Computed values

Q: What does DFT (PBEsol) give for Cu4NiIr5 in P3m1, no. 156?
A: The conventional cell volume is 129.2 Å³ and the number of atoms in the cell is 10.

Q: What does DFT (PBEsol) give for simple cubic antimony?
A: The conventional cell volume (1 atom) is 28.79 Å³.